Within r2SCAN meta-GGA, YMnNi in Imma (remark: not an altermagnet) is found to have a current spin polarization along the optimal direction of 0.00 %, a maximal altermagnetic spin-splitting energy of 0.00 eV and an average altermagnetic spin splitting of 0.000 eV.